Computed values

## HgBeTe₂ in I-42d
HSE06+D3 results
magnetic moment per atom: 0.00 μB/atom